{"compound": "BaSr2Ag3O6", "space_group": "C2/m", "method": "r2SCAN-L", "unit cell volume [Å³]": 374.8, "number of formula units Z": 2}
{"compound": "trigonal WMo₂ReS₈", "space_group": "P3m1", "method": "PBE+D3(BJ)", "cell volume (Z = 1) [Å³]": 206.4}
{"compound": "trigonal Nb₅B₈S₂", "space_group": "P3̄m1", "method": "r2SCAN+rVV10", "unit cell volume (Z = 1) [Å³]": 166.2}
{"compound": "Sm2AlS", "space_group": "Cmcm", "method": "r2SCAN", "unit cell volume (Z = 4) [Å³]": 393.6, "volume per atom [Å³]": 24.60}
{"compound": "orthorhombic TaNb₂P₃", "space_group": "Immm", "method": "optB88-vdW", "conventional cell volume (12 atoms) [Å³]": 198.3, "volume per atom [Å³]": 16.52}
{"compound": "orthorhombic aluminium antimonide (AlSb)", "space_group": "Cmcm", "method": "revTPSS", "cell volume (8 atoms) [Å³]": 182.2, "volume per atom [Å³]": 22.78}
{"compound": "orthorhombic ZrCu₅Zn₇", "space_group": "Imm2", "method": "r2SCAN", "cell volume [Å³]": 352.6, "number of atoms in the cell": 26}
{"compound": "hexagonal In₂ScGaO₆", "space_group": "P6̄m2", "method": "MACE-MPA-0 (machine-learned potential)", "unit cell volume [Å³]": 126.3, "number of atoms in the cell": 10}
{"compound": "AuGaAl", "space_group": "P4/nmm", "method": "r2SCAN", "volume of the conventional unit cell (Z = 2) [Å³]": 110.3}
{"compound": "CrMo2SiN2", "space_group": "P4mm", "method": "BEEF-vdW", "unit cell volume [Å³]": 66.74, "number of formula units Z": 1}
{"compound": "hexagonal BaCaSe₂", "space_group": "P6₃/mmc", "method": "PBEsol", "volume of the conventional unit cell [Å³]": 237.2, "number of formula units Z": 2}
{"compound": "Rb3LaF6", "space_group": "C2/m", "method": "PBEsol", "unit cell volume [Å³]": 448.9, "number of formula units Z": 2, "volume per atom [Å³]": 22.45}
{"compound": "tetragonal CuBiOTe", "space_group": "P4/nmm", "method": "MACE-MPA-0 (machine-learned potential)", "volume of the unit cell [Å³]": 160.3, "number of formula units Z": 2, "volume per atom [Å³]": 20.04}
{"compound": "triclinic MnPdO₄", "space_group": "P1̄", "method": "vdW-DF-cx", "cell volume [Å³]": 64.59, "number of atoms in the cell": 6}
{"compound": "rhombohedral C₅N₄", "space_group": "R3c", "method": "PBEsol+D3(BJ)", "volume of the conventional unit cell (hexagonal axes) [Å³]": 732.9, "number of atoms in the cell": 54, "volume per atom [Å³]": 13.57}
{"compound": "TlI", "space_group": "Fm-3m", "method": "PET-OMat-S (machine-learned potential)", "unit-cell volume [Å³]": 361.0, "number of atoms in the cell": 8}
{"compound": "rhombohedral Mg₂ZrSnS₆", "space_group": "R3", "method": "PBE", "unit cell volume (hexagonal axes) [Å³]": 648.8, "number of atoms in the cell": 30}
{"compound": "cubic Cs₂LiBiCl₆", "space_group": "Fm3̄m", "method": "r2SCAN", "cell volume [Å³]": 1188, "number of formula units Z": 4}
{"compound": "monoclinic MgMn₃Au₂Te₁₂", "space_group": "P2/m", "method": "r2SCAN", "unit cell volume [Å³]": 526.3, "number of atoms in the cell": 18, "volume per atom [Å³]": 29.24}
{"compound": "orthorhombic K₂PtP₂", "space_group": "Cmcm", "method": "r2SCAN+rVV10", "unit cell volume (Z = 4) [Å³]": 513.8}
{"compound": "orthorhombic Sc₃BO₆", "space_group": "Cmc2₁", "method": "r2SCAN+rVV10", "volume of the unit cell (Z = 4) [Å³]": 400.0, "volume per atom [Å³]": 10.00}
{"compound": "Cd(BH4)2", "space_group": "P42nm", "method": "r2SCAN", "volume of the conventional unit cell [Å³]": 208.8, "number of atoms in the cell": 22}
{"compound": "beta-indium(II) selenide", "method": "rev-vdW-DF2", "unit cell volume [Å³]": 237.0, "number of atoms in the cell": 8}
{"compound": "tetragonal MgRuPtIn", "space_group": "P4/mmm", "method": "PBEsol", "unit cell volume (Z = 4) [Å³]": 255.6, "volume per atom [Å³]": 15.97}